Computed values

| Formula | Symmetry | System | Functional | Remark | Result |
|---|---|---|---|---|---|
| LaMoN₂ | P4/mmm | - | PBEsol+DMFT | - | linear specific heat coefficient γ 3.568 mJ/(mol K²) |
| Ba₂PtGe | R3m | - | r2SCAN+rVV10 | - | energy above the convex hull 87 meV per atom; E_coh per atom 4.41 eV atom⁻¹; electronic DOS g(E_F) 0.59 per eV per atom; bare Sommerfeld coefficient 5.56 mJ/(mol K²); mass density 5.90 g cm⁻³; heat of formation with spin-orbit effects included -0.736 eV atom⁻¹ |
| ScTi | P-6m2 | 1 + 1 superlattice | PBEsol+DMFT | - | linear specific heat coefficient γ 8.890 mJ/(mol K²) |
| NiIn alloyed with Zn at 6 of 12 Ni positions and Bi at 1 of 12 In positions | - | - | DFT (r2SCAN) | it fails the test of stability | relative volume of formation -3.78 %; formation energy (E_form) -0.0923 eV/atom; energy relative to competing phases 0.080 eV/atom |
| Pu₃PO₃ | R3̄ | - | DFT (r2SCAN) | - | energy above the convex hull 69 meV per atom; E_coh per atom 5.90 eV atom⁻¹; electronic DOS g(E_F) 0.56 per eV per atom; bare Sommerfeld coefficient 9.31 mJ/(mol K²); mass density 10.08 g cm⁻³; heat of formation with spin-orbit effects included -2.791 eV atom⁻¹ |
| BaGa₂Al₂ | P4/nmm | - | DFT (r2SCAN) | - | energy above the convex hull 16 meV per atom; E_coh per atom 3.40 eV atom⁻¹; electronic DOS g(E_F) 0.20 per eV per atom; bare Sommerfeld coefficient 2.35 mJ/(mol K²); mass density 4.84 g cm⁻³ |
| Ru2Ni3Cu2 | R3m | (11-20) surface, 3.9 Å film | PBEsol+DMFT | - | linear specific heat coefficient γ 40.194 mJ/(mol K²) |
| Nb7Ge | F4132 | - | PET-MAD, harmonic, on a structure that the potential relaxed and DFT didn't | - | upper-to-lower edge frequency ratio of the lowest phonon band gap (machine-learning potential, 1 if no gap) 1; zero-point energy from a machine-learned potential 26.5 meV per atom; vibrational entropy at 298 K from a machine-learning potential 288.0 J/(mol K) |
| Ba₂CaSe₃ | P3̄m1 | - | r2SCAN+rVV10 | - | phonon entropy at 50 K 35.4 J/(mol K); phonon entropy at 100 K 102.0 J/(mol K); phonon entropy at 200 K 193.2 J/(mol K); phonon entropy at 298 K 250.8 J/(mol K); phonon entropy at 600 K 354.0 J/(mol K); phonon entropy at 1000 K 429.6 J/(mol K) |
| C15 CaRh₂ | - | - | DFT (r2SCAN) | - | energy above the convex hull 7 meV per atom; E_coh per atom 4.76 eV atom⁻¹; electronic DOS g(E_F) 1.13 per eV per atom; bare Sommerfeld coefficient 8.01 mJ/(mol K²); mass density 7.74 g cm⁻³ |
| TbBi₂O₄I | P4/mmm | - | DFT (r2SCAN) | - | phonon entropy at 50 K 32.8 J/(mol K); phonon entropy at 100 K 85.6 J/(mol K); phonon entropy at 200 K 172.0 J/(mol K); phonon entropy at 298 K 236.8 J/(mol K); phonon entropy at 600 K 364.8 J/(mol K); phonon entropy at 1000 K 464.8 J/(mol K) |
| Y₃Rh₂Ge | Cmcm | - | PET-MAD, harmonic, on a structure that the potential relaxed and DFT didn't | - | upper-to-lower edge frequency ratio of the lowest phonon band gap (machine-learning potential, 1 if no gap) 1; zero-point energy from a machine-learned potential 23.2 meV per atom; vibrational entropy at 298 K from a machine-learning potential 237.0 J/(mol K) |